Computed values

Ta2MnB2 in Immm; r2SCAN meta-GGA; interband ε2 (3 eV) 14; interband ε2 (5 eV) 12